We ran HSE06 on a film of chalcopyrite CuInTe2(110) on cubic ZnTe(110) and found that its valence band discontinuity ΔE_v (positive if higher in the film) is 0.43 eV.
We ran r2SCAN on intermetallic Mg6NiIn2 [P-62m, no. 189] and found that its absorption cross section per unit volume of a small sphere in water from 400 to 700 nm is 8.8 μm²/μm³ and its absorption cross section per unit volume of a small sphere in water from 700 to 1350 nm is 3.0 μm²/μm³.
We ran r2SCAN shifted to the HSE06 gap + SOC on Cs2TlYF6 (cesium thallium yttrium fluoride) [Fm-3m, no. 225] and found that its static index of refraction (electronic only) is 1.58, its ε_∞ is 2.50, its 589 nm refractive index is 1.60, its Abbe number V_d is 43, its energy at which direct absorption first reaches 1 per micrometre is 5.82 eV and its calculated absorption threshold measured from the band-gap energy is 0.09 eV.
We ran r2SCAN+U on Ba2FeAs2O6 [C2/m] (at 300 K) and found that its median phonon group velocity (heat-carrying modes, minimum-κ direction) is 2.4 km/s and its median phonon lifetime (heat-carrying modes, minimum-κ direction) is 16 ps.
We ran r2SCAN on amorphous Fe46Co35Hf10Zr9 (remark: a learned potential made the glass; some cells are partly ordered) and found that its density is 8.95 g/cc.
When conduction electrons in AgCuGeSe3 [Cc, no. 9] is calculated with r2SCAN + SOC (remark: The undoped crystal's own electrons and holes change the coefficient by 10 μV/K or more up to 10¹⁸ per cm³ at 300 K, up to 10¹⁹ at 600 K and up to 10²⁰ at 900 K, and the second set's often at heavier doping and lower temperature too. Those values hang on the gap, and on giving electrons and holes the same relaxation time. r2SCAN usually makes a gap too narrow. HSE06 gives these bands a gap of 0.41 eV), the Seebeck coefficient (1e+18 cm⁻³ doping, 300 K) is -93 uV/K, the Seebeck coefficient (1e+19 cm⁻³ doping, 300 K) is -78 uV/K and the Seebeck coefficient (1e+20 cm⁻³ doping, 300 K) is -62 uV/K.
We ran HSE06 + SOC on conduction electrons in Mg2SnSiP4 [I-4, no. 82] and found that its Seebeck coefficient (1e+18 cm⁻³ doping, 300 K) is -420 uV/K, its Seebeck coefficient (1e+19 cm⁻³ doping, 300 K) is -235 uV/K, its Seebeck coefficient (1e+20 cm⁻³ doping, 300 K) is -116 uV/K and its Seebeck coefficient (1e+21 cm⁻³ doping, 300 K) is -42 uV/K.
When the (001) surface of Er6CoBr10 [P-1] (ending in Br over Br and Br) is calculated with r2SCAN+rVV10, the E_surf is 0.2 J/m^2.
When Cs2TlInF6 (cesium thallium indium fluoride) [Fm-3m, no. 225] is calculated with r2SCAN, the indium 5s occupation number per atom is 0.4, the normalized first moment of the occupied In 5s projected density of states about the VBM is -5.57 eV, the indium 5p occupation number per atom is 0.6, the normalized first moment of the occupied In 5p projected density of states about the VBM is -4.01 eV, the fluorine 2p occupation number per atom is 5.7 and the normalized first moment of the occupied F 2p projected density of states about the VBM is -2.80 eV.
We ran r2SCAN+rVV10 shifted to the HSE06 gap on RbICl6 [C2/c, no. 15] and found that its refractive index n along [010] at λ = 589 nm is 2.47, its index of refraction at 589 nm for light polarized 30° from the c-axis is 2.50 and its refractive index for 589 nm light polarised at an angle of 41° to the a-axis is 2.54.
When RbHgFe2Cl8 (rubidium mercury iron chloride) [C2/m, no. 12] is calculated with r2SCAN+U+rVV10, the V/N is 28 Å3/atom.
When Mg2FeTaN4 (magnesium iron tantalum nitride) [P2/m, no. 10] is calculated with PBEsol (remark: not the ground state; doubtful), the largest single-site spin moment (m_max) is 0.939 μB.
We ran HSE06 on a native Zr interstitial (Zr_i) in Lu2ZrO5 (lutetium zirconium oxide) [Cmcm, no. 63] and found that its E(3+/2+) - E_VBM is 4.07 eV, its E_CBM - E(3+/2+) is 1.73 eV, its E(2+/+) - E_VBM is 4.18 eV and its E_CBM - E(2+/+) is 1.61 eV.
When Ga3B2As4Sb [R3m, no. 160] is calculated with PET-MAD-S 1.6 (machine-learned potential), the polycrystalline shear modulus in the Voigt-Reuss-Hill approximation is 49.00 GPa, the VRH-averaged elastic modulus E is 121.6 GPa, the stiffness matrix element C11 is 138.6 GPa, the stiffness matrix element C12 is 38.50 GPa, the stiffness matrix element C13 is 42.83 GPa and the stiffness matrix element C33 is 184.3 GPa.
We ran SOGGA on L12 Ni3Co ((001) in-plane biaxial strain of +2.4%, no out-of-plane cell relaxation) (remark: without LO-TO splitting) and found that its top zone-centre optical mode is 270 1/cm.
When alpha-carbon monoxide (under an applied pressure of 1.5 GPa) is calculated with r2SCAN+D3(BJ), the softest optical mode frequency at q = 0 (negative if unstable) is 65.80 1/cm.